Computed values

* GaNbSc₂C₂ [P6₃/mmc, hexagonal]: DFT (r2SCAN) unit cell volume (Z = 2) 176.0 Å³